DFT results

compound & space group & functional & bulk modulus [GPa] \\
\hline
Y4RhBi & P2_1/m & r2SCAN & 54 \\